DFT results

RaSnF6 [R-3] by HSE06+BSE → lowest direct exciton binding energy 2.384 eV, lowest bright exciton energy 5.882 eV, refractive index at 589 nm including excitonic effects 1.566
Lu6UO12 [R-3] by HSE06+BSE (remark: doubtful) → lowest direct exciton binding energy 1.003 eV, refractive index at 589 nm including excitonic effects 2.045
Al2ZrO5 [Cmcm] by HSE06+BSE → lowest direct exciton binding energy 1.105 eV, lowest bright exciton energy 5.628 eV, refractive index at 589 nm including excitonic effects 1.944
CaZrGe2O7 [C2] by HSE06+BSE → lowest direct exciton binding energy 0.630 eV, lowest bright exciton energy 5.345 eV, refractive index at 589 nm including excitonic effects 1.940
NaYSSe [R3m] by HSE06+BSE → lowest direct exciton binding energy 0.523 eV, lowest bright exciton energy 3.249 eV, refractive index at 589 nm including excitonic effects 2.627
Ba2CaF6 [Immm] by HSE06+BSE → lowest direct exciton binding energy 1.191 eV, lowest bright exciton energy 7.558 eV, refractive index at 589 nm including excitonic effects 1.560
zircon-type ScVO4 [I41/amd], at 4 GPa by HSE06+BSE → lowest direct exciton binding energy 0.469 eV, refractive index at 589 nm including excitonic effects 2.304
BeCN2 [I-4m2] by HSE06+BSE → lowest direct exciton binding energy 1.225 eV, refractive index at 589 nm including excitonic effects 2.033
trirutile LiNbWO6 by G0W0+BSE → lowest direct exciton binding energy 0.553 eV, spectral reflectance at 589 nm 16.72 %, refractive index at 589 nm 2.383
C6H4ClN3 [P-1] by HSE06+BSE → lowest direct exciton binding energy 1.378 eV, lowest bright exciton energy 2.601 eV
GaNbO4 [C2/m], +3% biaxial strain in the (001) plane by HSE06+BSE → lowest direct exciton binding energy 1.058 eV, lowest bright exciton energy 4.412 eV, refractive index at 589 nm including excitonic effects 2.181
SbTeCl [P3m1], atomically thin sheet, 2 layers by HSE06+BSE → lowest direct exciton binding energy 0.299 eV, lowest bright exciton energy 1.043 eV
Sc2TaNbO8 [P2] by HSE06+BSE → lowest direct exciton binding energy 0.722 eV, lowest bright exciton energy 4.779 eV, spectral reflectance at 589 nm 15.79 %, refractive index at 589 nm 2.319
CS2 [Cmce] by G0W0+BSE → lowest direct exciton binding energy 2.996 eV, lowest bright exciton energy 5.344 eV, refractive index at 589 nm including excitonic effects 1.762
NaGaGeO4 [I-4] by HSE06+BSE → lowest direct exciton binding energy 0.720 eV, lowest bright exciton energy 4.576 eV, refractive index at 589 nm including excitonic effects 1.817
Ca2PbCl6 [C2/m] by HSE06+BSE → lowest direct exciton binding energy 0.717 eV, lowest bright exciton energy 4.153 eV, refractive index at 589 nm including excitonic effects 2.072
SbNO [Cc] by HSE06+BSE → lowest direct exciton binding energy 0.780 eV, lowest bright exciton energy 2.295 eV
β-cristobalite-type GeO2 [I-42d], +1.2% uniaxial strain along [001] by HSE06+BSE → lowest direct exciton binding energy 1.170 eV, lowest bright exciton energy 4.840 eV, refractive index at 589 nm including excitonic effects 1.698 [observed: unstrained GeO2 (amorphous): refractive index 1.616 (at 589 nm)]
HCl [Pnma], at 1.5 GPa by HSE06+BSE → lowest direct exciton binding energy 1.296 eV, lowest bright exciton energy 6.644 eV, refractive index at 589 nm including excitonic effects 1.803
hexagonal Y2O3 [P-3m1] by G0W0+BSE → lowest direct exciton binding energy 0.703 eV, lowest bright exciton energy 5.916 eV, refractive index at 589 nm including excitonic effects 2.052 [observed: Y2O3 (Ia-3): refractive index 1.92 (at 589 nm)]
SeOF2 [Pca21] by G0W0+BSE → lowest direct exciton binding energy 1.708 eV, lowest bright exciton energy 5.341 eV, refractive index at 589 nm including excitonic effects 1.690
BeO [I4/m], +3% biaxial strain in the (001) plane by HSE06+BSE → lowest direct exciton binding energy 0.753 eV, lowest bright exciton energy 7.140 eV, refractive index at 589 nm including excitonic effects 1.702 [observed: unstrained BeO (bromellite (wurtzite type), P63mc): refractive index 1.719 (at 589 nm); unstrained BeO (wurtzite, P63mc): exciton binding energy 175 meV]
LiTl2GaF6 [P-3m1] by HSE06+BSE → lowest direct exciton binding energy 0.829 eV, lowest bright exciton energy 5.235 eV, refractive index at 589 nm including excitonic effects 1.884
Sc3SbIn2F14 [Imm2] by HSE06+BSE → lowest direct exciton binding energy 1.009 eV, lowest bright exciton energy 4.271 eV, strong-absorption edge at α = 10 × 10⁴ cm⁻¹ 4.175 eV, spectral reflectance at 589 nm 9.303 %, refractive index at 589 nm 1.878